When the zirconium platinum silicide Zr3PtSi4 (No. 6) is calculated with PBEsol, the mean density of states in a window of roughly ±0.2 eV centred on EF is 0.498 states/eV per atom. We ran r²SCAN on the Gd-Mg-Pd-Ag compound GdMg4Pd2Ag3 (No. 87) and found that its mass density is 7.11 g cm⁻³, its ΔE vs. competing phases is 45 meV atom⁻¹, its cohesive energy is 3.16 eV atom⁻¹ and its N(EF) is 0.33 per eV per atom. When the iridium platinum nickel germanide IrPt2NiGe2 (No. 115) is calculated with PBE, the mean density of states in a window of roughly ±0.2 eV centred on EF is 0.383 states/eV per atom. When Ti3O5F (No. 123) is calculated with r²SCAN+rVV10, the mass density is 4.31 g cm⁻³, the cohesive energy is 6.61 eV atom⁻¹ and the N(EF) is 0.098 per eV per atom. When a nanosheet of indium monosulfide (two monolayers stacked with a 180° twist, sulfur over hollow sites) is calculated with HSE06, the calculated Eg (direct) is 2.271 eV. We ran PET-OMat-S (machine-learned potential) on rock-salt strontium telluride (under biaxial strain of +1.2% in the (111) plane) and found that its volume per atom is 38.5 Å3/atom. When TiTeI (P63mc) is calculated with r²SCAN+rVV10 (remark: the magnetic order is undecided), the largest atom-resolved magnetic moment is 0.85 μ_B, the μ_0M_s is 0.13 T and the energy of the lowest non-ferromagnetic order relative to the ferromagnetic state is 0.0 meV per magnetic atom. We ran r²SCAN+U on Mn2VO5 (C2/c) and found that its energy of the lowest non-ferromagnetic order relative to the ferromagnetic state is -12.5 meV per magnetic atom.